Simulation summary

LaRuSi2 in Cmcm, in the LaFeSi2 lattice / HISS / theoretical VBM–CBM gap 0.00 eV